Computed values

When NaMnNiF₆ in C2/c, monoclinic is calculated with r²SCAN (remark: another spin order may be lower), the net magnetic moment is 6.00 μB per formula unit.
When (NH₄)₂MoCl₆ in I4/mmm, tetragonal is calculated with r2SCAN+rVV10, the net magnetic moment is 0.00 μB per formula unit.
We ran r2SCAN+U on CoMnFeF₆ in Cm, monoclinic and found that its total magnetic moment per formula unit is 6.00 μB.
When Sr₄As₂Te in I4̄2d, tetragonal is calculated with r2SCAN+rVV10, the total spin moment is 0.00 μB per formula unit.
When Ta₅As₄ in I4/m, tetragonal is calculated with r²SCAN, the magnetic moment is 0.00 μB/formula unit.
We ran r2SCAN+U on lanthanum manganese oxide (LaMnO₃) in Pnma, orthorhombic and found that its magnetic moment is 4.0 μB per formula unit.
When ErCoC in P4₂/mmc, tetragonal is calculated with HSE (remark: other calculations of this phase find no net moment), the magnetic moment is 4.68 μB per formula unit.
When dimolybdenum nitride (Mo₂N) in I4₁/amd, tetragonal is calculated with revPBE+D3, the net moment is 0.00 μB/formula unit.
When BaCu4F12 in Im-3m is calculated with r²SCAN, the magnetic moment per formula unit is 0.00 μB.
We ran GGA-PBEsol on Li₃BaHg₂ in P6/mmm, hexagonal and found that its total spin moment per formula unit is 0.00 μB.
We ran PBE0 on Ca₁₆BiSi₇O₃₁F in Cm, monoclinic and found that its total magnetic moment is 0.00 μB per formula unit.
We ran r²SCAN on Fe2AlSi in Pm-3m (remark: the magnetic order is undecided) and found that its magnetic moment is 0.37 μB/formula unit.
When Yb₂NiH₆ in I4/mmm, tetragonal is calculated with r²SCAN, the net magnetic moment per formula unit is 0.00 μB.
We ran r²SCAN on AlCr₂Te₄ in Fd3̄m, cubic and found that its total spin moment per formula unit is 6.9 μB.
We ran HISS on hexagonal gadolinium(III) oxide in P3̄m1, trigonal (remark: other calculations of this phase find no net moment) and found that its magnetic moment per formula unit is 14.0 μB.
When rock-salt uranium monoantimonide is calculated with TASK (remark: another spin order may be lower), the net magnetic moment per formula unit is 2.89 μB.
We ran r2SCAN+rVV10 on Pb₇HfSn₈Te₁₆ in C2/m, monoclinic and found that its magnetic moment is 0.00 μB/formula unit.
We ran r2SCAN+rVV10 on Cs2FeSbSe5 in C2/m and found that its total magnetic moment is 0.00 μB/formula unit.
We ran r²SCAN on Fe3Co4 in R-3m and found that its magnetic moment is 15.97 μB/formula unit.
We ran r2SCAN+U on copper(II) metaborate (CuB₂O₄) in P1̄, triclinic and found that its magnetic moment is 0.00 μB/formula unit.
We ran r2SCAN+U+rVV10 on Cs₂CrCl₆ in Fm3̄m, cubic and found that its net magnetic moment per formula unit is 2.00 μB.
We ran r²SCAN on NiCu₃ in R3̄m, rhombohedral and found that its magnetic moment per formula unit is 0.4 μB.
When VSn2S3Se3 in P3m1 is calculated with DFT-LDA (remark: another spin order may be lower), the net magnetic moment per formula unit is 1.03 μB.
We ran r²SCAN on BaHf₅Sn₃ in Pbcm, orthorhombic (remark: the magnetic order is undecided) and found that its magnetic moment per formula unit is 0.2 μB.